Computed values

BiGaAu$_2$ [Pmmn, orthorhombic]; r²SCAN; absorption of a small sphere in water (400 to 700 nm): 14 μm²/μm³; absorption of a small sphere in water (700 to 1350 nm): 2.5 μm²/μm³
Zn$_3$Ru$_2$Y$_3$ [Cmcm, orthorhombic]; r²SCAN; absorption of a small sphere in water (400 to 700 nm): 16 μm²/μm³; absorption of a small sphere in water (700 to 1350 nm): 4.9 μm²/μm³
DyPdZn [P-62m]; r²SCAN; absorption of a small sphere in water (400 to 700 nm): 22 μm²/μm³; absorption of a small sphere in water (700 to 1350 nm): 5.2 μm²/μm³
Ag$_8$OF$_6$ [R$\bar{3}$, rhombohedral]; r²SCAN; absorption of a small sphere in water (400 to 700 nm): 11 μm²/μm³; absorption of a small sphere in water (700 to 1350 nm): 3.7 μm²/μm³